[r2SCAN+U] NbFeCa2O6 (P2_1/c): volume = 11.8 Å³ per atom
[WC] L12 zirconium trialuminide: calculated band gap = 0.00 eV [experimental value: ZrAl3 (tetragonal, I4/mmm): band gap 0 eV (a metal, no gap)]